tetragonal CaRhAl5 intermetallic in No. 123 | PBEsol | incompressibility 87 GPa